Simulation summary

r2SCAN+rVV10 predicts that BaCdGeSe4 in Ama2, no. 40 has a conventional cell volume (28 atoms) of 833.8 Å³ and a volume per atom of 29.78 Å³.

r2SCAN gives the La-Au-Al compound La2AuAl7 in P4mm, no. 99 a conventional cell volume (10 atoms) of 210.2 Å³ and a volume per atom of 21.02 Å³.

GFN1-xTB (tight binding) predicts that In4NP2As in Cm, no. 8 has a conventional cell volume of 387.4 Å³ and a number of atoms in the cell of 16.

PBE predicts that the yttrium aluminum silicide YAl2Si2 in P-3m1, no. 164 has a conventional cell volume (5 atoms) of 100.7 Å³ and a volume per atom of 20.13 Å³.

r2SCAN predicts that the Sr-Pd-Ga-Al compound SrPd2GaAl in P4/nmm, no. 129 has a conventional cell volume of 200.0 Å³ and a number of atoms in the cell of 10.

r2SCAN+SOC gives the tin mercury zinc telluride SnHg3ZnTe5 in R3m, no. 160 a conventional cell volume (hexagonal axes, 30 atoms) of 1072 Å³.

r2SCAN+D3(BJ) predicts that WMoSSe3 in P2_1/m, no. 11 has a conventional cell volume (12 atoms) of 239.0 Å³.

LDA gives ZrHg3 in Pm-3m a conventional cell volume of 80.66 Å³ and a number of atoms in the cell of 4.

PET-MAD-S 1.6 (machine-learned potential) predicts that Zn3BiPAs2 in P-6m2 has a conventional cell volume of 184.9 Å³ and a number of atoms in the cell of 7.

r2SCAN gives the Nb-Pt compound Nb7Pt in P4/mmm, no. 123 a conventional cell volume (Z = 1) of 140.9 Å³.

PBEsol gives the Hf-Hg compound HfHg in P4/mmm, no. 123 a conventional cell volume (2 atoms) of 40.14 Å³ and a volume per atom of 20.07 Å³.

PBEsol predicts that the Eu-Ca-Sn compound EuCa2Sn4 in Immm, no. 71 has a conventional cell volume of 413.8 Å³ and a number of formula units Z of 2.

PBEsol predicts that BeZn3TeS3 in Ima2 has a conventional cell volume of 635.5 Å³, a number of formula units Z of 4 and a volume per atom of 19.86 Å³.

PBE gives CoNi2Cu in Cmmm a conventional cell volume of 89.15 Å³ and a number of atoms in the cell of 8.

PBE gives the sodium aluminum germanide NaAlGe in P4/nmm, no. 129 a conventional cell volume of 130.9 Å³ and a number of atoms in the cell of 6.

r2SCAN predicts that the cesium copper oxide CsCuO in Cmcm, no. 63 has a conventional cell volume (12 atoms) of 313.0 Å³.

MACE-MPA-0 (machine-learned potential) gives Mg6SSe4Te in P3m1, no. 156 a conventional cell volume of 331.4 Å³ and a number of atoms in the cell of 12.

MEAM (force field) gives the Pt-Co compound PtCo3 in Pm-3m, no. 221 a conventional cell volume (Z = 1) of 50.31 Å³ and a volume per atom of 12.58 Å³.

PBE predicts that V2AgB2 in Cmcm has a conventional cell volume of 435.6 Å³ and a number of atoms in the cell of 40.

PBE predicts that Na in Im-3m has a conventional cell volume of 74.18 Å³, a number of atoms in the cell of 2 and a volume per atom of 37.09 Å³.

r2SCAN predicts that NaPF6 in P312 has a conventional cell volume of 98.72 Å³ and a number of formula units Z of 1.

MACE-MPA-0 (machine-learned potential) gives ZrRhNiGa in F-43m a conventional cell volume (16 atoms) of 244.0 Å³ and a volume per atom of 15.25 Å³.

r2SCAN predicts that CaZn2 in P6/mmm has a conventional cell volume (Z = 1) of 64.66 Å³.

r2SCAN+rVV10 predicts that CaMgSnS4 in P4122 has a conventional cell volume (Z = 4) of 650.2 Å³.

r2SCAN gives the copper zinc oxide Cu2ZnO2 in Ibam, no. 72 a conventional cell volume (20 atoms) of 287.0 Å³.

PBEsol gives Hg6SSe2Te3 in Pmm2, no. 25 a conventional cell volume (12 atoms) of 371.9 Å³.

PBEsol+D3(BJ) predicts that γ-copper(I) iodide has a conventional cell volume of 202.2 Å³ and a number of atoms in the cell of 8.

PET-OMat-S (machine-learned potential) predicts that Zn2TaN3 in Cmc21 has a conventional cell volume (Z = 4) of 311.9 Å³.

r2SCAN predicts that Hg4Se3Te in Pmm2, no. 25 has a conventional cell volume of 248.6 Å³, a number of formula units Z of 1 and a volume per atom of 31.08 Å³.

r2SCAN gives the Y-Pt-Ag compound YPt2Ag3 in Imm2, no. 44 a conventional cell volume of 222.0 Å³ and a number of atoms in the cell of 12.

MACE-MPA-0 (machine-learned potential) gives the Ir-Ni-Cu compound Ir3Ni2Cu in P3m1, no. 156 a conventional cell volume of 78.66 Å³ and a number of atoms in the cell of 6.

HISS gives the manganese vanadium oxide Mn2VO4 in C2/m, no. 12 (remark: not the ground state) a conventional cell volume of 167.8 Å³, a number of atoms in the cell of 14 and a volume per atom of 11.98 Å³.